Simulation summary

Compound & Symmetry & Theory & Remark & Result \\
\hline
orthorhombic Au$_{2}$Mg$_{5}$Y & Immm & r2SCAN & - & distance to the convex hull 36 meV atom⁻¹; cohesive energy 2.90 eV atom⁻¹; density of states at the Fermi level 0.47 per eV per atom; unrenormalized Sommerfeld coefficient γ$_{0}$ 8.88 mJ/(mol K²); ρ 5.77 g/cm3; SOC-corrected formation energy -0.478 eV atom⁻¹ \\
orthorhombic GaAuPd$_{4}$ & Cmmm & r2SCAN & - & distance to the convex hull 66 meV atom⁻¹; cohesive energy 4.09 eV atom⁻¹; density of states at the Fermi level 0.36 per eV per atom; unrenormalized Sommerfeld coefficient γ$_{0}$ 5.10 mJ/(mol K²); ρ 12.58 g/cm3; SOC-corrected formation energy -0.312 eV atom⁻¹ \\
tetragonal IrCoCaAs$_{2}$ & I$\bar{4}$m2 & r2SCAN & - & distance to the convex hull 98 meV atom⁻¹; cohesive energy 4.54 eV atom⁻¹; density of states at the Fermi level 0.35 per eV per atom; unrenormalized Sommerfeld coefficient γ$_{0}$ 4.15 mJ/(mol K²); ρ 8.29 g/cm3; SOC-corrected formation energy -0.593 eV atom⁻¹ \\
Tl5GeTe4Br2 & Amm2 & r2SCAN+rVV10 & - & distance to the convex hull 90 meV atom⁻¹; cohesive energy 2.80 eV atom⁻¹; density of states at the Fermi level 0.15 per eV per atom; unrenormalized Sommerfeld coefficient γ$_{0}$ 4.2 mJ/(mol K²); ρ 6.78 g/cm3; SOC-corrected formation energy -0.346 eV atom⁻¹ \\
Zn-Ga-Al-O glass (cation ratio Zn:Ga:Al = 78:12:10) & - & r2SCAN+rVV10 & a learned potential made the glass & vibrational entropy at 300 K 2.67 k_B per atom; vibrational zero-point energy 62.9 meV atom⁻¹ \\
cubic Ga$_{2}$Cu$_{6}$N & Fm$\bar{3}$m & r2SCAN & - & lowest optical phonon frequency at Γ (imaginary shown as negative) 61.68 1/cm; average linear thermal expansion coefficient at 300 K 17.49 ×10⁻⁶ K⁻¹; Grüneisen parameter at 300 K 2.251; C$_{p}$ at 300 K 219.87 J/(mol K); absolute entropy at 298.15 K 343.62 J/(mol K) \\
trigonal Nb$_{2}$TaTe$_{4}$Se$_{2}$ & P3m1 & r2SCAN+rVV10 & - & distance to the convex hull 40 meV atom⁻¹; cohesive energy 4.78 eV atom⁻¹; density of states at the Fermi level 0.36 per eV per atom; unrenormalized Sommerfeld coefficient γ$_{0}$ 7.56 mJ/(mol K²); ρ 7.18 g/cm3; SOC-corrected formation energy -0.633 eV atom⁻¹ \\
monoclinic ZrHf$_{3}$Sc$_{2}$N$_{6}$ & C2/m & r2SCAN & - & distance to the convex hull 13 meV atom⁻¹; cohesive energy 7.18 eV atom⁻¹; density of states at the Fermi level 0.25 per eV per atom; unrenormalized Sommerfeld coefficient γ$_{0}$ 7.2 mJ/(mol K²); ρ 9.57 g/cm3; SOC-corrected formation energy -2.049 eV atom⁻¹ \\
orthorhombic RuZrSc & Cmcm & r2SCAN & - & distance to the convex hull 37 meV atom⁻¹; cohesive energy 5.80 eV atom⁻¹; density of states at the Fermi level 0.66 per eV per atom; unrenormalized Sommerfeld coefficient γ$_{0}$ 4.68 mJ/(mol K²); ρ 6.88 g/cm3 \\
orthorhombic Al$_{2}$MgS$_{4}$ & Cmcm & a learned potential, quasi-harmonic to first order, at constant pressure, without any electrons' part, on a structure that the potential relaxed and DFT didn't & - & heat capacity at constant pressure at 300 K by a learned potential 147.7 J/(mol K) \\
Zr3Mo & Imm2 & r2SCAN & - & distance to the convex hull 59 meV atom⁻¹; cohesive energy 5.66 eV atom⁻¹; density of states at the Fermi level 0.83 per eV per atom; unrenormalized Sommerfeld coefficient γ$_{0}$ 7.80 mJ/(mol K²); ρ 7.28 g/cm3 \\
TiNi5 & Cmmm & PBEsol+DMFT & - & γ 18.552 mJ/(mol K²) \\